bismuth oxytelluride (I4/mmm, No. 139), +1% uniaxial deformation along [001] | PET-MAD-S 1.6 (machine-learned potential) | frequency of the lowest Γ-point optical mode (negative values denote imaginary frequencies) 31.93 1/cm
TiTaSb (I4/mmm), +5.4% shear strain between [001] and [110] | SevenNet-0 (machine-learned potential) | frequency of the lowest Γ-point optical mode (negative values denote imaginary frequencies) 62.44 1/cm
Cs₂AuAs (Cmcm, No. 63), at a pressure of 2 GPa | GGA-PBEsol | frequency of the lowest Γ-point optical mode (negative values denote imaginary frequencies) 41.78 1/cm
Ca₂Zn₃CdSe₂Te₄ (C2, No. 5) | r2SCAN meta-GGA | frequency of the lowest Γ-point optical mode (negative values denote imaginary frequencies) 33.95 1/cm | average ε∞ 6.097 | static refractive index n(0) averaged over directions 2.469
Nb₃Mo₃AgAl (Pmm2, No. 25) | PET-OMat-S (machine-learned potential) | frequency of the lowest Γ-point optical mode (negative values denote imaginary frequencies) 82.38 1/cm
Ag₃InSb₂ (I4/mmm, No. 139) | GGA-PBEsol | frequency of the lowest Γ-point optical mode (negative values denote imaginary frequencies) -41.77 1/cm
Ag₂MnPbSe₄ (I4̄2m, No. 121) | GGA-PBEsol (remark: doubtful: it relaxed to a cell whose proportions differ from the given one's by over 8%) | frequency of the lowest Γ-point optical mode (negative values denote imaginary frequencies) 27.92 1/cm
Sn₅Ge₂Si₃ (Imm2, No. 44), -2.4% biaxial strain parallel to (100) | r2SCAN meta-GGA | frequency of the lowest Γ-point optical mode (negative values denote imaginary frequencies) 30.78 1/cm
V₆IrGa (Pm3̄, No. 200) | GGA-PBEsol | frequency of the lowest Γ-point optical mode (negative values denote imaginary frequencies) 137.5 1/cm | electron-phonon coupling constant λ 0.695 | mean free path le of conduction electrons at room temperature 2.081 nm
TiNb₅In₂ (I4/mmm, No. 139) | HSE06 hybrid DFT | frequency of the lowest Γ-point optical mode (negative values denote imaginary frequencies) 70.07 1/cm
LaCuS2 (P3m1), at 3 GPa | r²SCAN+D3(BJ) | frequency of the lowest Γ-point optical mode (negative values denote imaginary frequencies) 77.62 1/cm | average ε∞ 7.927 | static refractive index n(0) averaged over directions 2.816 | refractive index difference ne − no 0.009
SrThF₆ (Fm3̄m, No. 225) | HSE06 hybrid DFT | frequency of the lowest Γ-point optical mode (negative values denote imaginary frequencies) 34.37 1/cm
Y₄PdZn₂Al (R3̄m, No. 166) | GGA-PBEsol | frequency of the lowest Γ-point optical mode (negative values denote imaginary frequencies) 66.55 1/cm | phonon-limited in-plane resistivity ρab at room temperature 44.61 μΩ-cm | phonon contribution to the c-axis resistivity at room temperature 46.44 μΩ-cm | electron-phonon coupling constant λ 0.350 | mean free path le of conduction electrons at room temperature 4.864 nm
TaNb₂Mn (Immm, No. 71) | r2SCAN meta-GGA | frequency of the lowest Γ-point optical mode (negative values denote imaginary frequencies) 137.4 1/cm
SrPdP (I4₁md, No. 109), -0.5% uniaxial deformation along [100] | r2SCAN meta-GGA | frequency of the lowest Γ-point optical mode (negative values denote imaginary frequencies) 101.5 1/cm
ZrTeS₄ (P2/m, No. 10), shear strain of +3.6% between the [100] and [010] directions | PET-OMat-S+D3(BJ) (machine-learned potential) | frequency of the lowest Γ-point optical mode (negative values denote imaginary frequencies) 49.38 1/cm